First-principles data

## cubic TiRu(110)/rhombohedral Ni₃S₂(10-11) junction
r2SCAN+rVV10 results
work of interfacial separation: 3.07 J m⁻²
closest atomic contact across the interface: 2.29 angstrom
ΔΦ (TiRu relative to Ni₃S₂): -0.12 eV

## cubic HgF₂(110)/tetragonal CuGaS₂(101) junction
r2SCAN+rVV10 results
work of interfacial separation: 1.17 J m⁻²
closest atomic contact across the interface: 1.82 angstrom